Calculated properties

## K2PbCr2O8 [R-3m], holes
HSE06 with spin–orbit coupling results
remark: The holes are so heavy that they may hop rather than move in bands, which the calculation assumes
max. power factor/τ (T = 300 K): 19 ×10¹⁰ W/(m K² s)
max. power factor/τ (T = 600 K): 20 ×10¹⁰ W/(m K² s)
max. power factor/τ (T = 900 K): 20 ×10¹⁰ W/(m K² s)

## kesterite Cu₂ZnGeS₄, free holes
r²SCAN with spin–orbit coupling results
remark: The undoped crystal's own electrons and holes change the coefficient by 10 μV/K or more up to 10¹⁸ per cm³ at 900 K, and the second set's often at heavier doping and lower temperature too. Those values hang on the gap, and on giving electrons and holes the same relaxation time. r2SCAN usually makes a gap too narrow. HSE06 gives these bands a gap of 1.91 eV
max. power factor/τ (T = 300 K): 17 ×10¹⁰ W/(m K² s)
max. power factor/τ (T = 600 K): 46 ×10¹⁰ W/(m K² s)
max. power factor/τ (T = 900 K): 68 ×10¹⁰ W/(m K² s)

## Ti₂Ni₂AlSb [I-42d], n-type carriers
HSE06 with spin–orbit coupling results
max. power factor/τ (T = 300 K): 12 ×10¹⁰ W/(m K² s)
max. power factor/τ (T = 600 K): 31 ×10¹⁰ W/(m K² s)
max. power factor/τ (T = 900 K): 52 ×10¹⁰ W/(m K² s)

## InAlO₃ [R-3], free holes
r²SCAN with spin–orbit coupling results
max. power factor/τ (T = 300 K): 28 ×10¹⁰ W/(m K² s)
max. power factor/τ (T = 600 K): 51 ×10¹⁰ W/(m K² s)
max. power factor/τ (T = 900 K): 61 ×10¹⁰ W/(m K² s)

## enargite-type Cu₃PS₄, n-type carriers
r²SCAN with spin–orbit coupling results
max. power factor/τ (T = 300 K): 22 ×10¹⁰ W/(m K² s)
max. power factor/τ (T = 600 K): 44 ×10¹⁰ W/(m K² s)
max. power factor/τ (T = 900 K): 56 ×10¹⁰ W/(m K² s)

## SrGa₂Te₄ [I422], free holes
r²SCAN with spin–orbit coupling results
remark: The undoped crystal's own electrons and holes change the coefficient by 10 μV/K or more up to 10¹⁸ per cm³ at 600 K and up to 10¹⁹ at 900 K, and the second set's often at heavier doping and lower temperature too. Those values, of which some even have their sign reversed, hang on the gap, and on giving electrons and holes the same relaxation time. r2SCAN usually makes a gap too narrow. HSE06 gives these bands a gap of 0.71 eV
maximum power factor per unit relaxation time (PF/τ) for Seebeck magnitudes ≥ 100 μV/K at 300 K: 4.9 ×10¹⁰ W/(m K² s)
maximum power factor per unit relaxation time (PF/τ) for Seebeck magnitudes ≥ 100 μV/K at 600 K: 19 ×10¹⁰ W/(m K² s)

## As₂Se₃ [C2/m], n-type carriers
HSE06 with spin–orbit coupling results
maximum power factor per unit relaxation time (PF/τ) for Seebeck magnitudes ≥ 100 μV/K at 600 K: 19 ×10¹⁰ W/(m K² s)
maximum power factor per unit relaxation time (PF/τ) for Seebeck magnitudes ≥ 100 μV/K at 900 K: 44 ×10¹⁰ W/(m K² s)

## orthorhombic Ca₂Sn, n-type carriers
HSE06 with spin–orbit coupling results
max. power factor/τ (T = 300 K): 12 ×10¹⁰ W/(m K² s)
max. power factor/τ (T = 600 K): 31 ×10¹⁰ W/(m K² s)
max. power factor/τ (T = 900 K): 53 ×10¹⁰ W/(m K² s)

## ordered BaTe₀.₂₅Se₀.₇₅ [Pmmm], free holes
r²SCAN with spin–orbit coupling results
max. power factor/τ (T = 300 K): 10 ×10¹⁰ W/(m K² s)
max. power factor/τ (T = 600 K): 28 ×10¹⁰ W/(m K² s)
max. power factor/τ (T = 900 K): 42 ×10¹⁰ W/(m K² s)

## ordered SiTe₀.₅Se₁.₅ [Cm], n-type carriers
HSE06 with spin–orbit coupling results
maximum power factor per unit relaxation time (PF/τ) for Seebeck magnitudes ≥ 100 μV/K at 300 K: 3.5 ×10¹⁰ W/(m K² s)
maximum power factor per unit relaxation time (PF/τ) for Seebeck magnitudes ≥ 100 μV/K at 600 K: 10 ×10¹⁰ W/(m K² s)
maximum power factor per unit relaxation time (PF/τ) for Seebeck magnitudes ≥ 100 μV/K at 900 K: 24 ×10¹⁰ W/(m K² s)

## Pb₂(C₂O₄)Cl₂ [C2/m], n-type carriers
r²SCAN with spin–orbit coupling results
max. power factor/τ (T = 300 K): 13 ×10¹⁰ W/(m K² s)
max. power factor/τ (T = 600 K): 21 ×10¹⁰ W/(m K² s)
max. power factor/τ (T = 900 K): 22 ×10¹⁰ W/(m K² s)

## MgMoO₄ [Cmcm], free holes
r²SCAN with spin–orbit coupling results
max. power factor/τ (T = 300 K): 7.0 ×10¹⁰ W/(m K² s)
max. power factor/τ (T = 600 K): 18 ×10¹⁰ W/(m K² s)
max. power factor/τ (T = 900 K): 27 ×10¹⁰ W/(m K² s)

## Zr3WN6 [Cmc21], electrons
r²SCAN with spin–orbit coupling results
max. power factor/τ (T = 300 K): 9.5 ×10¹⁰ W/(m K² s)
max. power factor/τ (T = 600 K): 25 ×10¹⁰ W/(m K² s)
max. power factor/τ (T = 900 K): 35 ×10¹⁰ W/(m K² s)

## Zn₂SnO₄ [Cmmm], free holes
HSE06 with spin–orbit coupling results
max. power factor/τ (T = 300 K): 29 ×10¹⁰ W/(m K² s)
max. power factor/τ (T = 600 K): 52 ×10¹⁰ W/(m K² s)
max. power factor/τ (T = 900 K): 63 ×10¹⁰ W/(m K² s)

## TlTbSe₂ [R-3m], free holes
r²SCAN with spin–orbit coupling results
max. power factor/τ (T = 300 K): 2.3 ×10¹⁰ W/(m K² s)
max. power factor/τ (T = 600 K): 6.5 ×10¹⁰ W/(m K² s)
max. power factor/τ (T = 900 K): 12 ×10¹⁰ W/(m K² s)

## ordered Mg₀.₂₅Zn₀.₇₅S [P-43m], n-type carriers
HSE06 with spin–orbit coupling results
max. power factor/τ (T = 300 K): 1.9 ×10¹⁰ W/(m K² s)
max. power factor/τ (T = 600 K): 5.2 ×10¹⁰ W/(m K² s)
max. power factor/τ (T = 900 K): 9.3 ×10¹⁰ W/(m K² s)